Calculated properties

formula	space group	system	functional	remark	result	measured
CuAu-ordered GaSb0.5As0.5	-	1 + 1 superlattice	GGA-PBE	doubtful: the k-mesh, or the interpolation on it, may be too coarse	shear modulus (Hill average) 30.76 GPa; Young's modulus (Hill average) 76.92 GPa; Poisson's ratio (Hill average) 0.250; Vickers hardness (empirical estimate) 4.645 GPa; longitudinal speed of sound in a polycrystal 4.212 km/s; transverse speed of sound in a polycrystal 2.431 km/s	-
Al2 As3 In1	No. 156	on the lattice of InAl2Sb3	PBEsol+D3(BJ)	-	calculated band gap 0.0 eV	-
Al2 S4 Zn1	No. 227	-	the RPA on formation and cohesion (on PBEsol's orbitals)	-	cohesive energy by the RPA 3.86 eV per atom; formation energy by the RPA -1.26 eV per atom	-
Be1 Ca1 Si1	No. 194	-	PBEsol with the coupling to phonons	-	Sommerfeld coefficient γ 2.51 mJ/(mol K²)	-
Cl4 Cr1 Cs2	No. 64	-	r²SCAN+U	the magnetic order is undecided	largest atomic moment 3.48 μB; magnetisation 0.21 T; lead of parallel spins over the best other order 0.0 meV per magnetic atom	-
ordered MgPd2Sn0.5Si0.5	No. 123	-	r²SCAN	-	density 8.29 g/cm³; energy above competing phases 45 meV/atom; cohesive energy 4.10 eV/atom; states at Fermi level 0.36 per eV per atom	-
ZnCdSe2	Cm	-	GGA-PBEsol	-	volume 25 Å³/atom	-
ordered AlP0.25Sb0.75	No. 160	-	GGA-PBEsol	-	elastic Debye temperature 312.4 K	-
Br3 In2 Tl1	No. 63	-	r²SCAN	-	density-of-states mass of the electrons 0.45 mₑ; electron mass in the lightest direction 0.19 mₑ; electron mass in the heaviest direction 0.41 mₑ; electrons' distance to the next band at their edge 0.76 eV; density-of-states mass of the holes 0.77 mₑ; hole mass in the lightest direction 0.18 mₑ	-
Sr1 Zn2	No. 189	-	r²SCAN	-	density 5.04 g/cm³; energy above competing phases 109 meV/atom; cohesive energy 1.72 eV/atom; states at Fermi level 0.65 per eV per atom	-
Na2 S4 Si1 Zn1	No. 31	-	r²SCAN+rVV10	-	magnetic moment 0.0 μB/atom	-
AlB2-type VB2	No. 191	+1.5% uniaxial strain along [11-20]	PET-OMAD-S (machine-learned potential)	without LO-TO splitting	highest zone-center phonon 921 cm-1	-
Ag2 Ba1 Se4 Si1	No. 121	-	HSE06	-	calculated least direct gap 1.97 eV; density 5.46 g/cm³; energy above competing phases -36 meV/atom	density 5.631 g/cm³ (tetragonal, calculated from X-ray cell)
Cu1 In1 Lu1	No. 189	-	r²SCAN	-	density 9.81 g/cm³; energy above competing phases 8 meV/atom; cohesive energy 3.98 eV/atom; states at Fermi level 0.36 per eV per atom	-
TiMoN2	P-6m2	-	GGA-PBEsol	doubtful	resistivity at 300 K 43 μΩ cm	-
R8 Si	R-3	-2% biaxial strain in the (0001) plane	PET-MAD-S 1.6 (machine-learned potential)	-	lowest optical phonon at the zone centre (negative if imaginary) 131.9 cm⁻¹	-
defect stannite ZnIn2Se4	-	-	r²SCAN+rVV10	-	density 5.38 g/cm³; energy above competing phases -18 meV/atom; cohesive energy 3.28 eV/atom	ZnIn2Se4 (defect chalcopyrite, I-4): density 5.44 g/cm³
Lu1 Na3 O5 Sn1	No. 12	-	HSE06	-	calculated band gap 4.5 eV	-
Ca2 Hg1 Si1	No. 225	-	r²SCAN	-	density 5.15 g/cm³; cohesive energy 2.86 eV/atom; states at Fermi level 0.062 per eV per atom	-
Bi1 Cl1 H2 Na6	No. 146	-	r²SCAN+rVV10	-	formation energy -0.7 eV/atom	-
Au2 Li1 Y1	No. 225	-	r²SCAN	-	share of sunlight that a flat surface absorbs 29 %; plasmonic quality −ε1/ε2 at 633 nm 0.40; reflectance at 633 nm 52 %; transmittance of daylight through a film 10 nm thick 43 %	-
Cl7 Fe2 Na1	No. 15	-	r²SCAN+U+rVV10	-	largest atomic moment 3.99 μB; magnetisation 0.00 T; lead of parallel spins over the best other order -97 meV per magnetic atom	-
Hf1 Mo1 N1 V1	No. 129	-	r²SCAN	-	bulk modulus 230 GPa	-
Gd1 N1 O2 Th1	No. 156	-	r²SCAN+rVV10	-	density 9.65 g/cm³; energy above competing phases 132 meV/atom; cohesive energy 7.41 eV/atom	-
Cu2 Na15 Y3	No. 123	-	r²SCAN	-	magnetic moment 0.0 μB/atom	-
3R-MoSe2	No. 160	-	r²SCAN+rVV10	-	barrier to sliding 1.71 meV/Å²; barrier to sliding, at the harder gap if there are two 1.71 meV/Å²	-
Li1 Sb1 Zn1	No. 216	-	r²SCAN, averaged at 300 K	-	mean hole mass 0.23 mₑ	-
Mg3O2(OH)2	R-3m	-	r²SCAN+rVV10	-	hole self-trapping energy 0.64 eV; depth of the self-trapped hole's level 2.06 eV	-
C1 V1 W1	No. 119	-	PET-OMAD-S (machine-learned potential)	-	formation energy -0.2 eV/atom	-
Cr1 F6 Hf1	No. 139	-	r²SCAN+U+rVV10	-	density 4.17 g/cm³; energy above competing phases 73 meV/atom	-
Tl4SnSe3	I4/mcm	-	r²SCAN+rVV10	-	width of the hyperbolic range of photon energy 0.00 eV; chroma C* 4; lightness L* 76; redness a* 0.00; yellowness b* -4; share of sunlight that a flat surface absorbs 52 %	-
chalcopyrite NaPN2	-	-	HSE06	-	calculated least direct gap 6.32 eV	-